DFT results

## Eu2ZnCoO2S2 (space group P3m1)
r2SCAN meta-GGA results
ΔE_hull: 16 meV atom⁻¹
cohesion energy: 4.77 eV atom⁻¹
DOS(EF): 0.41 per eV per atom
Sommerfeld constant without mass enhancement: 7.76 mJ/(mol K²)
ρ: 6.13 g/cm³

## 1T-NbS2 (space group P-3m1)
PBEsol+DMFT results
Sommerfeld coefficient γ: 5.448 mJ/(mol K²)
observed: NbS2 (phase not stated): Sommerfeld coefficient 10.71 mJ/(mol K²)

## GaNi15Sb4 (space group P4/mmm)
r2SCAN meta-GGA results
ΔE_hull: 26 meV atom⁻¹
cohesion energy: 4.27 eV atom⁻¹
DOS(EF): 0.65 per eV per atom
Sommerfeld constant without mass enhancement: 30.8 mJ/(mol K²)
ρ: 9.73 g/cm³
heat of formation with spin-orbit effects included: -0.129 eV atom⁻¹

## Ti2S (space group Pnnm)
r2SCAN meta-GGA results
CV at 50 K: 5.7 J/(mol K)
CV at 100 K: 27.9 J/(mol K)
CV at 200 K: 55.5 J/(mol K)
CV at 298 K: 64.8 J/(mol K)
CV at 600 K: 72.3 J/(mol K)
CV at 1000 K: 73.8 J/(mol K)

## glassy Ta2O5–GeO2 (66.7 mol% Ta2O5, 33.3 mol% GeO2)
r2SCAN+rVV10 results
remark: a learned potential made the glass
lattice vibrational entropy at 300 K: 2.42 k_B per atom
zero-point energy (ZPE): 73.2 meV atom⁻¹

## Sc3MgC (space group Pm-3m)
r2SCAN meta-GGA results
ΔE_hull: 0.0 meV atom⁻¹
cohesion energy: 4.68 eV atom⁻¹
DOS(EF): 0.47 per eV per atom
Sommerfeld constant without mass enhancement: 5.55 mJ/(mol K²)
ρ: 2.91 g/cm³

## Y12Fe3In2 (space group I4/mmm)
r2SCAN meta-GGA results
ΔE_hull: 37 meV atom⁻¹
cohesion energy: 4.16 eV atom⁻¹
DOS(EF): 0.44 per eV per atom
Sommerfeld constant without mass enhancement: 17.5 mJ/(mol K²)
ρ: 5.18 g/cm³

## L12 LaPd3 (space group Pm-3m)
r2SCAN meta-GGA results
ΔE_hull: 0.0 meV atom⁻¹
cohesion energy: 4.88 eV atom⁻¹
DOS(EF): 0.23 per eV per atom
Sommerfeld constant without mass enhancement: 2.16 mJ/(mol K²)
ρ: 10.26 g/cm³
observed: Sommerfeld coefficient 0.28 mJ/(mol K²) (polycrystal, low-temperature specific heat)

## P2Se6Te (space group R3)
r2SCAN+rVV10 results
lattice vibrational entropy at 50 K: 63.0 J/(mol K)
lattice vibrational entropy at 100 K: 145.8 J/(mol K)
lattice vibrational entropy at 200 K: 262.8 J/(mol K)
lattice vibrational entropy at 298 K: 342.0 J/(mol K)
lattice vibrational entropy at 600 K: 491.4 J/(mol K)
lattice vibrational entropy at 1000 K: 603.9 J/(mol K)

## Ir2RhSc3Sn3 (space group P-62m)
r2SCAN meta-GGA results
ΔE_hull: 0.0 meV atom⁻¹
cohesion energy: 5.52 eV atom⁻¹
DOS(EF): 0.44 per eV per atom
Sommerfeld constant without mass enhancement: 9.27 mJ/(mol K²)
ρ: 9.68 g/cm³
heat of formation with spin-orbit effects included: -0.891 eV atom⁻¹

## AuCu2Mg8 (space group C2/m)
r2SCAN meta-GGA results
ΔE_hull: 58 meV atom⁻¹
cohesion energy: 2.42 eV atom⁻¹
DOS(EF): 0.33 per eV per atom
Sommerfeld constant without mass enhancement: 8.5 mJ/(mol K²)
ρ: 4.15 g/cm³
heat of formation with spin-orbit effects included: -0.157 eV atom⁻¹

## WMo2Si6 (space group C222)
DFT (PBEsol) results
frequency of the lowest Γ-point optical mode (negative values denote imaginary frequencies): 169.6 cm-1
αV/3 (300 K): 6.872 ppm/°C
mode-averaged Grüneisen parameter at T = 300 K: 1.759
heat capacity Cp at 300 K: 192.51 J/(mol K)
entropy at 298.15 K: 184.86 J/(mol K)